Pb2Bi2Te2Se3 in P-3m1 by r2SCAN+rVV10 -> K0 36 GPa
TaNi4IrCuTe2 in C2/m, (100) face, without spin polarization by r²SCAN -> electron work function 4.1 eV